DFT results

Compound & Symmetry & System & experiment & Theory & Remark & Result \\
\hline
Nb4N5 & I4/m, no. 87 & - & - & v2-sregTM & - & N(E) within ~0.4 eV of EF 0.240 states/eV per atom \\
LaCo2Zn5 & Immm, no. 71 & - & - & r2SCAN meta-GGA & - & maximum local spin magnetic moment μ_spin within a sphere 1.43 μ_B \\
Cu2ZnP8 & P21/c & - & - & r2SCAN meta-GGA & - & bulk modulus K 81 GPa \\
Cs4CaCl6 & R-3c, no. 167 & - & - & r²SCAN+rVV10 shifted to the HSE06 gap & - & refractive index n (λ → ∞) 1.62; high-frequency relative permittivity 2.62; refractive index at 589 nm 1.64; optical birefringence (λ → ∞) 0.009; birefringence at a wavelength of 589 nm 0.010; νd 49 \\
Pt3Ge2 & Pnma, no. 62 & - & - & r2SCAN meta-GGA & - & ΔHf -0.44 eV per atom \\
ScNbO4 & I41/a, no. 88 & - & - & HSE06+BSE & - & binding energy Eb of the lowest-energy direct exciton 0.670 eV; E_opt (first bright exciton) 4.629 eV; strong-absorption edge at α = 10 × 10⁴ cm⁻¹ 4.727 eV; 589 nm reflectivity 16.53 %; refractive index at 589 nm 2.370 \\
Pb2GaNbO6 & I4/m & - & - & HSE06 hybrid DFT & - & calculated smallest direct gap 3.720 eV \\
cubic BaF2 & Fm-3m & Sc on Ba's site, in the growth that favours it most & - & r²SCAN with HSE06 band edges & further charges may be stable & formation energy at the VBM for charge state +1 -5.83 eV; formation energy at the VBM for charge state 0 1.90 eV; formation energy at the VBM for charge state -1 9.85 eV \\
NbAs2 & C2/m, no. 12 & n-type carriers & - & HSE06 + SOC & - & Seebeck coefficient at 900 K and a carrier concentration of 1e+18 cm⁻³ -27 uV/K; Seebeck coefficient at 900 K and a carrier concentration of 1e+19 cm⁻³ -31 uV/K; Seebeck coefficient at 900 K and a carrier concentration of 1e+20 cm⁻³ -63 uV/K; Seebeck coefficient at 900 K and a carrier concentration of 1e+21 cm⁻³ -68 uV/K \\
CsBr2F11 & I4/mcm & - & - & r2SCAN meta-GGA & - & E_hull 15 meV per atom; cohesive energy Ec 2.25 eV per atom; ρ 2.77 g/cm^3 \\
C6H14O2S2 & P-1, no. 2 & - & - & HSE06 hybrid DFT & - & calculated Eg 5.63 eV \\
Hf4Zn3Ga & Pmm2, no. 25 & - & - & r2SCAN meta-GGA & - & bulk modulus K 126 GPa \\
Sr4Sb6O19 & I23, no. 197 & - & - & r2SCAN meta-GGA & - & highest phonon frequency ω_max 798 cm-1; DOS-weighted average phonon frequency ωav 368 cm-1; Debye temperature ΘD based on the mean phonon frequency ⟨ω⟩ 706 K; largest frequency gap in the phonon band structure 31 cm-1; zero-point energy 68.5 meV per atom; specific heat at constant volume at 298 K 0.392 kJ/(kg K) \\
Y2Sc3 & I4/mmm, no. 139 & - & - & r2SCAN meta-GGA & - & partial DOS of Y 4d states at EF per eV and Y atom 0.91; partial DOS of Sc 3d states at EF per eV and Sc atom 0.67 \\
Tl2VF5 & C2/c, no. 15 & - & - & r²SCAN+U & - & me*[010] 14 m_e; electron mass parallel to the a-axis 15 m_e \\
TiHfCN & P4mm, no. 99 & - & - & GGA-PBEsol & - & bulk modulus K 265 GPa \\
PbTiO3 & R-3, no. 148 & - & PbTiO3 (P4mm): density = 7.78 g/cm³ (ceramic); PbTiO3 (macedonite, P4mm): formation enthalpy = -1198.7 kJ/mol (298.15 K) & r²SCAN+rVV10 & - & E_hull 47 meV per atom; cohesive energy Ec 5.87 eV per atom; ρ 6.62 g/cm^3; SOC-corrected formation energy -2.505 eV per atom \\
MoP & P-6m2, no. 187 & shear strain of +3.6% between the [11-20] and [0001] directions & - & GW (G₀W₀@PBEsol) & - & N(E) within ~0.2 eV of EF 0.404 states/eV per atom; avg. Fermi velocity vF 6.249 10⁵ m/s \\
MnCr2VTe6 & R3, no. 146 & - & - & r²SCAN+rVV10 & - & density of states at the Fermi level with spin-orbit coupling 0.49 per eV per atom \\
In6W0.25Te0.75O12 & R-3 & random alloy & - & r2SCAN meta-GGA & - & ⟨dNN(W–O)⟩ 1.93 Å; ⟨dNN(Te–O)⟩ 1.94 Å \\
Y2IrAgGa4 & Amm2 & - & - & r2SCAN meta-GGA & - & avg. Bader charge (Y) 1.68 e; avg. Bader charge (Ir) -1.65 e; avg. Bader charge (Ag) -0.94 e; avg. Bader charge (Ga) -0.19 e \\
Y3Zn2Ge4 & C2/m, no. 12 & - & - & r2SCAN meta-GGA & metallic, and in good metals electrons carry most of the heat & ratio of bulk to shear moduli (K/G) 1.83; longitudinal elastic wave velocity (vl) 4.77 km/s; shear wave velocity 2.68 km/s; mean acoustic wave velocity 2.98 km/s; TD 326 K; minimal lattice thermal conductivity (k_min) 0.76 W/mK \\
CaYAsS & R3m, no. 160 & - & - & r²SCAN shifted to the HSE06 gap & - & ordinary-ray index of refraction at a wavelength of 589 nm 3.46; index of refraction along c at a wavelength of 589 nm 3.32 \\
SrP2S6 & C2/c, no. 15 & - & - & r²SCAN+rVV10 & - & averaged Sr self-IFC 53 N/m; averaged P self-IFC 363 N/m; averaged S self-IFC 153 N/m \\